First-principles data

With HSE06 + spin-orbit coupling, we obtain for In0.125Ga0.875N/In0.25Al0.75N on GaN(10−10) a theoretical Eg(In0.125Ga0.875N) of 2.77 eV and a theoretical Eg(In0.25Al0.75N) of 3.60 eV.

Calculations on the interface of KNbO3 with BaTiO3 on SrTiO3(001) with a dielectric-dependent hybrid + spin-orbit coupling yield a theoretical Eg(KNbO3) of 2.98 eV and a theoretical Eg(BaTiO3) of 3.20 eV.